First-principles data

tetragonal CaSr$_2$BN$_3$ (#123); HSE06+SOC; intrinsic S at 900 K: -405 uV/K
ScInZr2C4 (Cmmm); HSE06 hybrid DFT; softest optical mode frequency at q = 0 (negative if unstable): 122.2 cm^-1
monoclinic GaCsTe$_2$ (#15); r2SCAN+rVV10; average QTAIM atomic volume of Cs: 40.3 Å³; average QTAIM atomic volume of Ga: 17.7 Å³; average QTAIM atomic volume of Te: 48.7 Å³
Pm-3m SrTiO3(110) on P4mm BaTiO3(110), fit 2; r2SCAN+rVV10; separation work: 2.92 J m-2; minimum distance across the interface d$_{min}$: 1.94 Å; interface dipole: 0.115 eV